DFT results

## monoclinic AuSbTe [C2/c]
DFT-r2SCAN results
net moment: 0.00 μB/formula unit

## triclinic Li2V2Si5O13 [P-1]
DFT-r2SCAN results
net moment: 0.00 μB/formula unit

## orthorhombic NiGa2 [Pmm2]
DFT-r2SCAN results
net moment: 0.00 μB/formula unit

## hexagonal CoNiSi [P-62m]
DFT-PBE results
net moment: 0.00 μB/formula unit

## monoclinic Rb2Cr2TiTe6 [C2/m]
r2SCAN+rVV10 results
net moment: 6.00 μB/formula unit

## L12 Ni3Al
optB88-vdW results
net moment: 0.71 μB/formula unit

## monoclinic Sc2SnTe5 [C2/m]
r2SCAN+rVV10 results
remark: the magnetic order is undecided
net moment: 0.07 μB/formula unit

## orthorhombic Cr2Te2ClI [Pmm2]
r2SCAN+rVV10 results
net moment: 6.11 μB/formula unit